r2SCAN with HSE06 band edges predicts that C_N in beta-Ca₃N₂ has an emission width at 300 K (hole capture at charge -1) of 0.39 eV. r2SCAN+rVV10 with HSE06 band edges predicts that V_As in SnIn₂MgAs₄ (I4̄2m, #121) (remark: further charges may be stable) has an emission width at 300 K (hole capture at charge -1) of 0.26 eV. r2SCAN with HSE06 band edges predicts that Mg_Ga in AlGaO₃ (R32, #155) (remark: further charges may be stable) has an emission width at 300 K (electron capture at charge 0) of 0.78 eV. r2SCAN+rVV10 with HSE06 band edges gives Ba on In's site in BaIn2Se4 (Fddd) (site 32h at 0.09 0.3 0.25) (remark: further charges may be stable) an emission width at 300 K (electron capture at charge 0) of 0.39 eV. hybrid DFT (HSE06) predicts that Mg on In's site in InAl7N8 (Cm) (remark: further charges may be stable) has an emission width at 300 K (electron capture at charge 0) of 0.54 eV. r2SCAN with HSE06 band edges gives V_N in Li₈N₂Te (I4₁md, #109) an emission width at 300 K (electron capture at charge +2) of 0.48 eV. r2SCAN with HSE06 band edges gives O on P's site in Mg2Si2As3P (C2) an emission width at 300 K (hole capture at charge 0) of 0.35 eV. hybrid DFT (HSE06) gives V_Al in AlGa₃O₆ (R3̄, #148) an emission width at 300 K (electron capture at charge -2) of 0.75 eV. r2SCAN+rVV10 with HSE06 band edges predicts that F on Te's site in Rb2Te3 (Pnma) (site 4c at 0.24 0.25 0.78) has an emission width at 300 K (electron capture at charge 0) of 0.32 eV. r2SCAN with HSE06 band edges predicts that Zr on Sc's site in Sc11Nb3O24 (P1) (site 1a at 0.18 0.36 0.88) has an emission width at 300 K (hole capture at charge 0) of 0.64 eV. r2SCAN with HSE06 band edges gives V_La in MoLa₆O₁₂ (R3̄, #148) (remark: further charges may be stable) an emission width at 300 K (electron capture at charge 0) of 0.78 eV. r2SCAN with HSE06 band edges predicts that N_Se in Ca₃SeS₂ (P3̄m1, #164) has an emission width at 300 K (electron capture at charge 0) of 0.53 eV. r2SCAN+rVV10 with HSE06 band edges gives Al_Ge in K₄GeSe₄ (P4̄3n, #218) (Wyck. 6c, x/a = 0.25, y/b = 0.5, z/c = 0) an emission width at 300 K (electron capture at charge 0) of 0.53 eV. r2SCAN with HSE06 band edges gives V_P in SrGe₂P₂ (P4₂mc, #105) an emission width at 300 K (electron capture at charge +1) of 0.27 eV. DD-RSH-CAM gives Sn_Nb in B-Nb₂O₅ (C2/c, #15) (remark: further charges may be stable) an emission width at 300 K (electron capture at charge 0) of 0.79 eV. r2SCAN with HSE06 band edges gives Cl_O in V₂SrO₆ (C2/m, #12) (Wyckoff site 4i, x = 0.32, y = 0, z = 0.85) (remark: further charges may be stable; The perfect crystal gains by a distortion that a defect or a carrier set off in another calculation, so it is probably unstable at 0 K, and these numbers are for the undistorted form) an emission width at 300 K (hole capture at charge 0) of 0.56 eV. r2SCAN with HSE06 band edges predicts that Zr_Y in Y₂SrO₄ (Fd3̄m, #227) (remark: further charges may be stable) has an emission width at 300 K (hole capture at charge 0) of 0.67 eV. r2SCAN with HSE06 band edges gives Fe_Ga in Al₃GaN₄ (Pmn2₁, #31) an emission width at 300 K (hole capture at charge -1) of 0.56 eV. r2SCAN with HSE06 band edges gives Si on Ga's site in GaVO4 (C2/m) (remark: further charges may be stable) an emission width at 300 K (hole capture at charge 0) of 0.63 eV. DD-RSH-CAM gives As_Si in CdSiP₂ (I4̄2d, #122) an emission width at 300 K (hole capture at charge 0) of 0.28 eV. hybrid DFT (HSE06) gives Ca_Al in Al₂Ca₂O₅ (Ima2, #46) (at (0, 0, 0.49), Wyckoff 4a) (remark: further charges may be stable) an emission width at 300 K (electron capture at charge 0) of 0.84 eV. r2SCAN with HSE06 band edges predicts that V_S in ScCuSrSe₂S (Cmcm, #63) (remark: further charges may be stable) has an emission width at 300 K (hole capture at charge +1) of 0.35 eV. r2SCAN with HSE06 band edges predicts that V on W's site in Ba2SrWO6 (R-3) has an emission width at 300 K (electron capture at charge 0) of 0.78 eV. r2SCAN with HSE06 band edges predicts that Sb_Ge in Lu₆Ge₄O₁₇ (P2/c, #13) (at (x, y, z) = (0.28, 0.08, 0.23), Wyckoff 4g) (remark: further charges may be stable) has an emission width at 300 K (hole capture at charge -1) of 0.79 eV.